Computed values

IrNi₂ (I4/mmm), (001) surface, 10.3 Å film | OFR2 | density of electronic states g(E) within roughly 0.2 eV on either side of the Fermi level: 1.688 states/eV per atom
Ca₂Co₂Ni₁₅ (R3̄m) | r²SCAN | average Bader volume of Ca: 12.1 Å^3 | average Bader volume of Co: 11.4 Å^3 | average Bader volume of Ni: 12.6 Å^3
Y₂Au₂In (P4/mbm), (100) surface, half a plane of In termination above Au | r²SCAN | surface energy per unit area: 1.2 J/m2
Tl₂PbHgO₂ (P2₁/m) | r2SCAN+rVV10 | effective mass of electrons: 0.23 m_e